Within r2SCAN meta-GGA, AlMoSiN (P63mc) is found to have a formation enthalpy of 0.0 eV per atom.
Within r2SCAN+rVV10, CsHfPS5 (P-1) is found to have a formation enthalpy of -1.2 eV per atom.
Within vdW-DF3-opt2, K₂Sn₂S₅ (C2/c) is found to have a formation enthalpy of -0.8 eV per atom.
Nb5Ir (Cmmm) was studied in DFT (PBEsol), where its formation enthalpy equals -0.2 eV per atom.